Computed values

According to r²SCAN, dipotassium dimolybdate (K2Mo2O7) (space group P-1, no. 2) has a phonon contribution to the entropy (T = 50 K) of 31 J/(mol K), a phonon contribution to the entropy (T = 100 K) of 90 J/(mol K), a phonon contribution to the entropy (T = 200 K) of 191 J/(mol K), a phonon contribution to the entropy (T = 298 K) of 270 J/(mol K), a phonon contribution to the entropy (T = 600 K) of 432 J/(mol K) and a phonon contribution to the entropy (T = 1000 K) of 564 J/(mol K).
At the r2SCAN+rVV10 level, La2CuSe4 (space group P2_1/m, no. 11) shows a ΔE_hull of 8 meV atom⁻¹, a cohesive energy of 5.10 eV atom⁻¹, a total DOS at the Fermi energy of 0.08 per eV per atom, a bare Sommerfeld coefficient of 1.26 mJ/(mol K²) and a ρ_calc of 6.35 g/cm³.